Computed values

Ni2ZnSn (space group Fm-3m) by r2SCAN meta-GGA => unit cell volume (16 atoms) 214.7 Å³
NbTiS$_4$ (niobium titanium sulfide) (space group #187) by GFN1-xTB (tight binding) (remark: doubtful: it relaxed to a cell whose proportions differ from the given one's by over 8%) => unit-cell volume 98.53 Å³, number of atoms in the cell 6
Al$_2$In$_3$P$_3$Sb$_2$ (space group #8) by DFT (PBEsol) => volume of the unit cell (20 atoms) 528.3 Å³
MgCd$_4$S$_4$Se (space group #160) by r²SCAN+D3(BJ) => unit cell volume (hexagonal axes, 30 atoms) 753.1 Å³
Sr-Pt-Al compound Sr$_2$PtAl (space group #160) by WC => cell volume (hexagonal axes, 12 atoms) 386.9 Å³
A15 trivanadium silicide by DFT-LDA => unit cell volume 98.18 Å³, number of atoms in the cell 8, volume per atom 12.27 Å³
Co$_4$Ga$_3$Ge (cobalt gallium germanide) (space group #146) by r2SCAN meta-GGA (remark: doubtful) => cell volume (hexagonal axes, 24 atoms) 293.8 Å³, volume per atom 12.24 Å³
Ta$_2$Si$_4$C$_3$Ge$_3$ (space group #156) by rev-vdW-DF2 => conventional cell volume (Z = 1) 186.4 Å³, volume per atom 15.53 Å³
Ca$_3$SnS$_5$ (calcium tin sulfide) (space group #12) by r2SCAN meta-GGA => cell volume V (36 atoms) 909.0 Å³
gamma-trititanium pentoxide by r²SCAN+U => unit-cell volume 348.8 Å³, number of atoms in the cell 32
BiSn$_2$Zn$_2$P$_2$As (space group #5) by DFT-LDA => unit cell volume 395.2 Å³, number of formula units Z 2
Y-Pt-Bi compound Y$_5$Pt$_2$Bi (space group #140) by PET-OMat-S (machine-learned potential) => unit cell volume 846.3 Å³, number of atoms in the cell 32, volume per atom 26.45 Å³